Simulation summary

We ran r2SCAN meta-GGA on Nb1 Rh4 Zn3 (P4/mmm) (remark: metallic, and in good metals electrons carry most of the heat) and found that its ratio of bulk to shear moduli (K/G) is 2.56, its longitudinal acoustic velocity is 5.52 km/s, its transverse wave speed c_T is 2.80 km/s, its v_m is 3.14 km/s, its Debye temperature is 389 K and its κ_L,min is 1.1 W/(m·K).
We ran r2SCAN meta-GGA on NaZn(CO3)(OH) (Pc) and found that its ratio of bulk to shear moduli (K/G) is 2.78, its longitudinal acoustic velocity is 5.11 km/s, its transverse wave speed c_T is 2.52 km/s, its v_m is 2.83 km/s, its Debye temperature is 385 K and its κ_L,min is 1.2 W/(m·K).
We ran r2SCAN meta-GGA on Al1 Mo1 V14 (P4/mmm) (remark: metallic, and in good metals electrons carry most of the heat) and found that its ratio of bulk to shear moduli (K/G) is 4.03, its longitudinal acoustic velocity is 5.49 km/s, its transverse wave speed c_T is 2.37 km/s, its v_m is 2.68 km/s, its Debye temperature is 334 K and its κ_L,min is 1.0 W/(m·K).
When In2S3 (R-3c) is calculated with r2SCAN meta-GGA, the ratio of bulk to shear moduli (K/G) is 3.01, the longitudinal acoustic velocity is 4.97 km/s, the transverse wave speed c_T is 2.38 km/s, the v_m is 2.68 km/s, the Debye temperature is 283 K and the κ_L,min is 0.68 W/(m·K).
When Ir2 Ta1 Zr1 (Amm2) is calculated with r2SCAN meta-GGA (remark: metallic, and in good metals electrons carry most of the heat), the ratio of bulk to shear moduli (K/G) is 3.14, the longitudinal acoustic velocity is 4.61 km/s, the transverse wave speed c_T is 2.18 km/s, the v_m is 2.46 km/s, the Debye temperature is 283 K and the κ_L,min is 0.75 W/(m·K).
When La2RuIr3Sb4 (P-4m2) is calculated with r2SCAN meta-GGA (remark: metallic, and in good metals electrons carry most of the heat), the ratio of bulk to shear moduli (K/G) is 2.78, the longitudinal acoustic velocity is 4.36 km/s, the transverse wave speed c_T is 2.15 km/s, the v_m is 2.41 km/s, the Debye temperature is 257 K and the κ_L,min is 0.62 W/(m·K).
When Ag3 Al1 Ga4 La2 (P-4m2) is calculated with r2SCAN meta-GGA (remark: metallic, and in good metals electrons carry most of the heat), the ratio of bulk to shear moduli (K/G) is 2.22, the longitudinal acoustic velocity is 4.29 km/s, the transverse wave speed c_T is 2.28 km/s, the v_m is 2.54 km/s, the Debye temperature is 275 K and the κ_L,min is 0.65 W/(m·K).
When Mn5 Si3 (I4/mcm) is calculated with r2SCAN meta-GGA (remark: metallic, and in good metals electrons carry most of the heat), the ratio of bulk to shear moduli (K/G) is 1.66, the longitudinal acoustic velocity is 6.03 km/s, the transverse wave speed c_T is 3.48 km/s, the v_m is 3.87 km/s, the Debye temperature is 495 K and the κ_L,min is 1.3 W/(m·K).
When La2 Nb3 Si4 (P21/c) is calculated with r2SCAN meta-GGA (remark: metallic, and in good metals electrons carry most of the heat), the ratio of bulk to shear moduli (K/G) is 1.52, the longitudinal acoustic velocity is 6.06 km/s, the transverse wave speed c_T is 3.59 km/s, the v_m is 3.98 km/s, the Debye temperature is 439 K and the κ_L,min is 1.0 W/(m·K).
When C16H12N2S2 (P21/m) is calculated with r2SCAN+rVV10, the ratio of bulk to shear moduli (K/G) is 2.10, the longitudinal acoustic velocity is 3.94 km/s, the transverse wave speed c_T is 2.13 km/s, the v_m is 2.37 km/s, the Debye temperature is 332 K and the κ_L,min is 1.0 W/(m·K).
We ran r2SCAN+rVV10 on I10 Ir1 Y6 (P-1) and found that its ratio of bulk to shear moduli (K/G) is 1.51, its longitudinal acoustic velocity is 2.77 km/s, its transverse wave speed c_T is 1.64 km/s, its v_m is 1.82 km/s, its Debye temperature is 163 K and its κ_L,min is 0.30 W/(m·K).
When Ag1 Cu2 La2 (P4/mbm) is calculated with r2SCAN meta-GGA (remark: metallic, and in good metals electrons carry most of the heat), the ratio of bulk to shear moduli (K/G) is 4.35, the longitudinal acoustic velocity is 3.28 km/s, the transverse wave speed c_T is 1.37 km/s, the v_m is 1.55 km/s, the Debye temperature is 162 K and the κ_L,min is 0.41 W/(m·K).
When Rh5 Sb5 Ta4 (I-4) is calculated with r2SCAN meta-GGA, the ratio of bulk to shear moduli (K/G) is 2.53, the longitudinal acoustic velocity is 4.77 km/s, the transverse wave speed c_T is 2.43 km/s, the v_m is 2.72 km/s, the Debye temperature is 295 K and the κ_L,min is 0.71 W/(m·K).
When As2 Mg2 Ni1 Pd1 (Ibam) is calculated with r2SCAN meta-GGA (remark: metallic, and in good metals electrons carry most of the heat), the ratio of bulk to shear moduli (K/G) is 2.39, the longitudinal acoustic velocity is 4.93 km/s, the transverse wave speed c_T is 2.55 km/s, the v_m is 2.86 km/s, the Debye temperature is 333 K and the κ_L,min is 0.86 W/(m·K).
When Ge2 Ni3 Ti1 (P63/mmc) is calculated with r2SCAN meta-GGA (remark: metallic, and in good metals electrons carry most of the heat), the ratio of bulk to shear moduli (K/G) is 2.69, the longitudinal acoustic velocity is 5.79 km/s, the transverse wave speed c_T is 2.89 km/s, the v_m is 3.24 km/s, the Debye temperature is 415 K and the κ_L,min is 1.2 W/(m·K).
When V5Fe4Zn (P4/mmm) is calculated with r2SCAN meta-GGA (remark: metallic, and in good metals electrons carry most of the heat), the ratio of bulk to shear moduli (K/G) is 1.31, the longitudinal acoustic velocity is 6.00 km/s, the transverse wave speed c_T is 3.69 km/s, the v_m is 4.07 km/s, the Debye temperature is 513 K and the κ_L,min is 1.3 W/(m·K).